Within HSE06+D3, SnMgS2 (P21/m) is found to have a unit cell volume of 159.6 Å³ and a number of formula units Z of 2.